Computed values

We ran r²SCAN on CsRu(SO4)2 (C2/m) and found that its net magnetic moment μ is 0.00 μ_B/atom.
When K2Cu2GeSe4 (Ibam) is calculated with r2SCAN+rVV10, the net magnetic moment μ is 0.00 μ_B/atom.
We ran r2SCAN+rVV10 on Cd2 Sb1 Te1 (P6̄m2) and found that its net magnetic moment μ is 0.00 μ_B/atom.
We ran HISS on the (001) surface of LiCrGe2O6 (C2/c) (10.2 Å film) and found that its net magnetic moment μ is 0.30 μ_B/atom.
We ran r²SCAN on Co4 Nb1 Pt1 (F4̄3m) and found that its net magnetic moment μ is 1.10 μ_B/atom.
When MgSnO2F2 (Pca21) is calculated with r²SCAN, the net magnetic moment μ is 0.00 μ_B/atom.
When Fe8 Ge4 Li3 Zn1 (I4/mmm) is calculated with r²SCAN (remark: doubtful: it relaxed to a cell whose proportions differ from the given one's by over 8%), the net magnetic moment μ is 1.34 μ_B/atom.
We ran LDA on ErCu4Zn (F-43m) and found that its net magnetic moment μ is 0.43 μ_B/atom.
We ran r²SCAN on Ag3 F5 (C2/m) and found that its net magnetic moment μ is 0.12 μ_B/atom.
When Co3PtNi2 (P3m1) is calculated with WC, the net magnetic moment μ is 1.10 μ_B/atom.
We ran r²SCAN on Co7 Th2 (P6₃/mmc) and found that its net magnetic moment μ is 0.91 μ_B/atom.
When Fe1 K2 O6 Ru1 (R3m) is calculated with OFR2, the net magnetic moment μ is 0.16 μ_B/atom.
We ran r²SCAN on Ga2 Ir1 Mn2 Rh1 Ti2 (P4̄m2) and found that its net magnetic moment μ is 0.00 μ_B/atom.
We ran r²SCAN on Fr2MnFe(CN)6 (Fm-3m) and found that its net magnetic moment μ is 0.31 μ_B/atom.
When Mo1 O3 (P2₁) is calculated with r2SCAN+U, the net magnetic moment μ is 0.00 μ_B/atom.
We ran HLE17 on Al1 Cr1 S3 (Cmc2₁) and found that its net magnetic moment μ is 0.60 μ_B/atom.
When ZrRu6P4 (P-6m2) is calculated with r²SCAN, the net magnetic moment μ is 0.00 μ_B/atom.
We ran r²SCAN on Ba1 Hf6 N18 Rb2 Sc9 (P3̄1m) and found that its net magnetic moment μ is 0.00 μ_B/atom.
We ran r²SCAN on Ba8InGe2 (C2/m) and found that its net magnetic moment μ is 0.00 μ_B/atom.
When Cs2Co3CuAs4 (C222) is calculated with r²SCAN, the net magnetic moment μ is 0.00 μ_B/atom.
When CoSnO3 (P63mc) is calculated with r2SCAN+U (remark: the magnetic order is undecided), the net magnetic moment μ is 0.00 μ_B/atom.
When Ba6 Cr2 Na2 O17 Ru2 (P6₃/mmc) is calculated with r²SCAN, the net magnetic moment μ is 0.00 μ_B/atom.
We ran HSE06 on Ba4 Bi2 O1 (I4mm) and found that its net magnetic moment μ is 0.00 μ_B/atom.
When Co1 Ni4 Ru3 (P4/mmm) is calculated with WC, the net magnetic moment μ is 0.35 μ_B/atom.